Calculated properties

r²SCAN predicts that Y3ScCSb2 (space group Immm) has a states at Fermi level with spin-orbit coupling of 0.57 per eV per atom. r²SCAN gives C2 Mg1 O6 Ra1 (space group R-3m, No. 166) an energy above hull of 0.0 meV/atom, a cohesive energy of 5.85 eV/atom, a density of 4.89 g/cm³ and a formation energy with spin-orbit coupling of -2.304 eV/atom. PBEsol predicts that Bi1 Cs1 Na2 (space group Fm-3m, No. 225) (lattice parameters set to CsNa2Sb values) (remark: doubtful: the gap is so narrow that the bands may be inverted) has a mean electron effective mass of 0.03 m_e. an optimally tuned hybrid (PBE-based) gives Cs1 P3 Zn4 (space group P4/mmm, No. 123) a tuned share of exact exchange at short range of 21.5 % and a spread of the Wannier function that it's tuned on of 4.00 Å².